Calculated properties

1. praseodymium ruthenium boride PrRu4B4 (I4_1/acd): r²SCAN reflectance (450 nm) 53 %, reflectance (550 nm) 56 %, reflectance (633 nm) 57 %, reflectance (650 nm) 57 %